{"formula": "BeF2", "sg": "C2/c", "xc": "r2SCAN0", "magnetic moment [μB per formula unit]": 0.00}
{"formula": "LiMg3", "sg": "Fm-3m", "xc": "DFT (r2SCAN)", "magnetic moment [μB per formula unit]": 0.00}
{"formula": "ZrTi3V8", "sg": "Cm", "xc": "DFT (r2SCAN)", "magnetic moment [μB per formula unit]": 0.00}
{"formula": "CrTh2N3", "sg": "Immm", "xc": "r2SCAN+rVV10", "magnetic moment [μB per formula unit]": 0.00}
{"formula": "Ni2Ir3Ge3", "sg": "Pbam", "xc": "DFT (PBEsol)", "magnetic moment [μB per formula unit]": 0.00}
{"formula": "hexagonal nickel monotelluride", "xc": "DFT (r2SCAN)", "remark": "the magnetic order is undecided", "magnetic moment [μB per formula unit]": 0.00}
{"formula": "SrCo2Al9", "sg": "P6/mmm", "xc": "DFT (PBE)", "magnetic moment [μB per formula unit]": 0.00}
{"formula": "BeP2O5F2", "sg": "C2/c", "xc": "r2SCAN+rVV10", "magnetic moment [μB per formula unit]": 0.00}
{"formula": "Sr2CoZnO2Se2", "sg": "P3m1", "xc": "r2SCAN+rVV10", "remark": "other calculations of this phase find no net moment", "magnetic moment [μB per formula unit]": 3.00}
{"formula": "Y2Co5B4", "sg": "Fmmm", "xc": "DFT (r2SCAN)", "magnetic moment [μB per formula unit]": 0.49}
{"formula": "BiIn4Te3", "sg": "I4/mmm", "xc": "DFT (r2SCAN)", "magnetic moment [μB per formula unit]": 0.00}
{"formula": "Ba4Sr4PbFe4Hf2O16Br6", "sg": "P2/m", "xc": "r2SCAN+U", "magnetic moment [μB per formula unit]": 0.00}